DFT results

We ran r2SCAN meta-GGA on CaMnIrSi2 (I-4m2) and found that its site moments (Ca) is -0.04 μB, its site moments (Mn) is 2.93 μB, its site moments (Ir) is -0.03 μB and its site moments (Si) is -0.08 μB. We ran r²SCAN+U on Sc2CrF8 (C2/m) and found that its site moments (Cr) is 3.08 μB. When Co5PtAl6 (Cmmm) is calculated with r2SCAN meta-GGA, the site moments (Pt) is -0.04 μB. When EuMgAg5 (I-4m2, No. 119) is calculated with r2SCAN meta-GGA, the site moments (Eu) is 6.84 μB. We ran r²SCAN+U on K3Ca2VF9 (P-3m1, No. 164) and found that its site moments (V) is 2.26 μB. When Ba14SrMg (Amm2) is calculated with r2SCAN meta-GGA, the site moments (Mg) is -0.10 μB. When Cu13Fe2Ge2S16 (P-43m, No. 215) is calculated with r2SCAN meta-GGA, the site moments (Fe) is 3.25 μB. When Nb6MnSn (Pm-3) is calculated with r2SCAN meta-GGA, the site moments (Nb) is -0.22 μB and the site moments (Mn) is 3.45 μB. When NaTl2PuI6 (R3, No. 146) is calculated with r²SCAN+U, the site moments (Pu) is 4.93 μB. We ran r2SCAN meta-GGA on Th3P4-type Pa3As4 and found that its site moments (Pa) is 0.73 μB and its site moments (As) is -0.05 μB. When Ba2LaMoO6 (P21/c, No. 14) is calculated with r²SCAN+U, the site moments (Mo) is 0.53 μB. We ran r2SCAN meta-GGA on Co2MnAl (Fm-3m, No. 225) and found that its site moments (Co) is 0.85 μB, its site moments (Mn) is 2.86 μB and its site moments (Al) is -0.10 μB. We ran r²SCAN+rVV10 on potassium hexachloroniobate(IV) (K2NbCl6) (P4/mnc, No. 128) and found that its site moments (Nb) is 0.63 μB. We ran r2SCAN meta-GGA on K5(CN2)3 (Im-3m, No. 229) and found that its site moments (N) is 0.07 μB. We ran r2SCAN meta-GGA on Sc2HfCo3 (P-3m1, No. 164) and found that its site moments (Hf) is -0.29 μB. When HgCrAsO6 (P312, No. 149) is calculated with r²SCAN+U, the site moments (Cr) is 1.11 μB and the site moments (O) is -0.05 μB.